Computed values

1. Cs2TeCl6(111)/CdCl2(0001) heterostructure: r2SCAN+rVV10 with HSE06 band edges hole barrier from Cs2TeCl6 into CdCl2 2.18 eV, electron barrier from CdCl2 into Cs2TeCl6 0.51 eV
2. SrIn2P2(0001)/Rb2Se(111) heterostructure: r2SCAN+rVV10 with HSE06 band edges hole barrier from SrIn2P2 into Rb2Se 2.01 eV, electron barrier from Rb2Se into SrIn2P2 0.38 eV
3. cubic C(100)/TlAlF4(001) heterostructure: r2SCAN+rVV10 with HSE06 band edges hole barrier from C into TlAlF4 0.61 eV, electron barrier from TlAlF4 into C 0.65 eV
4. Si(110)/CuBr(110) heterostructure: r2SCAN+rVV10 with HSE06 band edges (remark: this method missed its lab check) hole barrier from Si into CuBr 0.13 eV, electron barrier from CuBr into Si -0.94 eV